Calculated properties

At the r2SCAN level, Ti8TaV15O56 (titanium tantalum vanadium oxide) (space group R3, rhombohedral) shows a unit cell volume (hexagonal axes, 240 atoms) of 3758 Å³ and a volume per atom of 15.66 Å³. According to PBEsol, Zn2SSe (space group Cm, monoclinic) has a unit cell volume of 332.7 Å³ and a number of formula units Z of 4. According to HSE06, Ag4Zn2SnSiO8 (space group P1, triclinic) has a volume of the conventional unit cell of 227.3 Å³ and a number of atoms in the cell of 16. According to PBE, the Fe-Co-Ni compound Fe3Co2Ni (space group Cmmm, orthorhombic) has a unit-cell volume (12 atoms) of 137.7 Å³.